First-principles data

## orthorhombic B6NSb5 (Pmm2)
r2SCAN results
unit-cell volume (Z = 1): 193.1 Å³

## zinc-blende GeSi (F-43m)
PBEsol results
unit cell volume: 169.9 Å³
number of formula units Z: 4

## tetragonal Ir2MoTiY (I-4m2)
HSE03 results
cell volume: 190.5 Å³
number of formula units Z: 2

## Ba2Au4ZnGaIn2 (C222)
HSE06 results
unit cell volume (Z = 2): 502.0 Å³

## TiS2 (P63/mmc)
GFN1-xTB (tight binding) results
remark: doubtful: it relaxed to a cell whose proportions differ from the given one's by over 8%
unit cell volume: 102.4 Å³
number of formula units Z: 2

## orthorhombic BeSiN2 (Pna21)
BLYP results
unit-cell volume (Z = 4): 138.2 Å³
volume per atom: 8.640 Å³

## orthorhombic AlAsCdO (Pca21)
HSE06 results
unit cell volume: 302.9 Å³
number of atoms in the cell: 16
volume per atom: 18.93 Å³

## monoclinic Ge2Pd3PtSi2 (Pm)
SevenNet-0 (machine-learned potential) results
unit cell volume (Z = 1): 127.0 Å³

## rhombohedral Al2Ga4InSb7 (R3m)
r2SCAN results
cell volume (hexagonal axes, 42 atoms): 1259 Å³

## rhombohedral Ag4Tl3 (R-3m)
r2SCAN results
unit cell volume (hexagonal axes, 21 atoms): 477.5 Å³

## orthorhombic Ni4PdSi10 (Immm)
PET-OMat-S (machine-learned potential) results
unit cell volume (30 atoms): 417.2 Å³
volume per atom: 13.91 Å³

## orthorhombic AlIn3O6 (Cmc21)
r2SCAN results
volume of the conventional unit cell: 479.6 Å³
number of formula units Z: 4

## GaAlS2Se (Cmc21)
MACE-MPA-0+D3(BJ) (machine-learned potential) results
conventional cell volume: 419.8 Å³
number of formula units Z: 4

## tetragonal Al2Mg5Te8 (I-4m2)
r2SCAN+rVV10 results
cell volume V: 982.5 Å³
number of atoms in the cell: 30

## cubic RuSe2
PBE+D3 results
unit cell volume (12 atoms): 209.3 Å³
volume per atom: 17.44 Å³

## rhombohedral InN (R3m)
PBEsol results
volume of the conventional unit cell (hexagonal axes, Z = 15): 465.4 Å³

## Ruddlesden-Popper Ba2SnO4 (I4/mmm)
rigid-ion Morse (force field) results
volume of the unit cell (14 atoms): 229.0 Å³

## tetragonal NiP2Rb2 (I4/m)
r2SCAN results
unit cell volume: 1431 Å³
number of formula units Z: 8

## cubic Cd32SnTe31 (P-43m)
r2SCAN+rVV10 results
volume of the unit cell: 2220 Å³
number of atoms in the cell: 64

## trigonal CdF6Fe (P-31c)
r2SCAN+U results
cell volume V: 214.2 Å³
number of formula units Z: 2

## orthorhombic As2S2Se (Pnma)
r2SCAN+rVV10 results
volume of the conventional unit cell (20 atoms): 539.2 Å³

## hexagonal B4Hf2NTa (P63/mmc)
r2SCAN results
unit cell volume: 160.2 Å³
number of atoms in the cell: 16

## rhombohedral C2GaInZr4 (R-3m)
r2SCAN results
volume of the conventional unit cell (hexagonal axes): 422.5 Å³
number of formula units Z: 3

## monoclinic AgAlCu (P21/m)
PBEsol results
unit-cell volume (6 atoms): 85.44 Å³
volume per atom: 14.24 Å³

## Mg7Br12 (R-3)
r2SCAN+rVV10 results
unit cell volume (hexagonal axes): 1495 Å³
number of formula units Z: 3
volume per atom: 26.23 Å³

## rhombohedral BiInSi2Te6 (R3)
r2SCAN+rVV10 results
volume of the conventional unit cell (hexagonal axes): 969.9 Å³
number of atoms in the cell: 30
volume per atom: 32.33 Å³

## monoclinic Al5Co2Ir2Ni (Cm)
PBEsol results
volume of the conventional unit cell (Z = 2): 246.8 Å³

## rhombohedral Ba3O6W (R-3)
r2SCAN results
volume of the conventional unit cell (hexagonal axes, Z = 6): 1108 Å³

## orthorhombic AsIn4N2P (Pmm2)
r2SCAN results
unit cell volume (Z = 1): 166.3 Å³

## orthorhombic O4PtTi (Cmmm)
r2SCANh results
conventional cell volume (12 atoms): 126.6 Å³
volume per atom: 10.55 Å³

## orthorhombic ordered In0.6Ga0.4P0.2As0.8 (Imm2)
MACE-MPA-0 (machine-learned potential) results
volume of the unit cell: 534.0 Å³
number of atoms in the cell: 20

## trigonal CHfN2Nb2 (P3m1)
PBEsol results
conventional cell volume (Z = 1): 66.09 Å³